Simulation summary

[r2SCAN with HSE06 band edges] InCuSiS4 (#82), F-on-S substitution (F_S): (+/0) CTL above the VBM = 1.69 eV, (+/0) CTL below the CBM = 1.03 eV, (0/-) CTL above the VBM = 1.98 eV, (0/-) CTL below the CBM = 0.73 eV
[r2SCAN with HSE06 band edges] sarabauite (CaSb10O10S6), S vacancy (V_S), 8f lattice site located at 0.2, 0.48, 0.97 (remark: further charges may be stable; The perfect crystal gains by a distortion that a defect or a carrier set off in another calculation, so it is probably unstable at 0 K, and these numbers are for the undistorted form): (2+/0) CTL above the VBM = 1.14 eV, (2+/0) CTL below the CBM = 1.37 eV